Simulation summary

r2SCAN predicts that intermetallic Mg₃Ir₄Sn in Pmmm has a convex hull distance ΔE_hull of 49 meV per atom, an E_coh of 4.98 eV atom⁻¹, a N(E_F) of 0.28 per eV per atom, a bare Sommerfeld coefficient of 5.20 mJ/(mol K²), a ρ of 13.08 g/cm3 and a formation enthalpy with spin-orbit coupling of -0.343 eV atom⁻¹. r2SCAN gives ScMnRh2 in P4/mmm a convex hull distance ΔE_hull of 0.0 meV per atom, an E_coh of 5.33 eV atom⁻¹, a N(E_F) of 0.39 per eV per atom, a bare Sommerfeld coefficient of 3.68 mJ/(mol K²) and a ρ of 8.36 g/cm3. r2SCAN gives MgHf2Zr in P4mm a convex hull distance ΔE_hull of 40 meV per atom, an E_coh of 5.01 eV atom⁻¹, a N(E_F) of 0.95 per eV per atom, a bare Sommerfeld coefficient of 9.00 mJ/(mol K²), a ρ of 8.67 g/cm3 and a formation enthalpy with spin-orbit coupling of 0.024 eV atom⁻¹. PBEsol+DMFT gives the hafnium chromium silicide Hf₂CrSi₆ in C222 a Sommerfeld coefficient of 8.118 mJ/(mol K²). r2SCAN+rVV10 gives LaEu2SnN in P4/mmm a convex hull distance ΔE_hull of 0.0 meV per atom, an E_coh of 4.62 eV atom⁻¹, a N(E_F) of 0.62 per eV per atom, a bare Sommerfeld coefficient of 7.35 mJ/(mol K²), a ρ of 7.46 g/cm3 and a formation enthalpy with spin-orbit coupling of -1.174 eV atom⁻¹. r2SCAN predicts that intermetallic Ti₂Pd₂In in P4/mbm has a convex hull distance ΔE_hull of 7 meV per atom, an E_coh of 4.53 eV atom⁻¹, a N(E_F) of 0.75 per eV per atom, a bare Sommerfeld coefficient of 8.80 mJ/(mol K²) and a ρ of 8.30 g/cm3. r2SCAN gives intermetallic Ni₆RuPt₅ in Immm a convex hull distance ΔE_hull of 43 meV per atom, an E_coh of 5.29 eV atom⁻¹, a N(E_F) of 1.10 per eV per atom, a bare Sommerfeld coefficient of 31.2 mJ/(mol K²), a ρ of 15.17 g/cm3 and a formation enthalpy with spin-orbit coupling of -0.065 eV atom⁻¹. r2SCAN gives intermetallic LaPd₃Ga₉ in C2/m a convex hull distance ΔE_hull of 112 meV per atom, an E_coh of 3.67 eV atom⁻¹, a N(E_F) of 0.33 per eV per atom, a bare Sommerfeld coefficient of 10.3 mJ/(mol K²) and a ρ of 8.12 g/cm3.